Formula, Space group, Theory, Bulk modulus [GPa]
HgCd2, I4/mmm, r2SCAN+rVV10, 56